Formula	Space group	Case	Functional	Vacuum work function [eV]
cubic nickel iron oxide (Ni2FeO4)	Fd-3m, #227	(110) slab, a half-occupied layer of O termination above a half-occupied layer of Ni, a half-occupied layer of O and NiFeO2	r2SCAN	5.5
Dy5Tl3	P63/mcm	(10-10) surface, ending in Dy over Dy and Tl	r2SCAN	3.1